DFT results

At the r²SCAN+rVV10 level, Cl₆RuTl [R-3m, no. 166] shows an effective hole mass parallel to the ab plane of 1.3 mₑ and a hole effective mass along the c axis of 4.1 mₑ.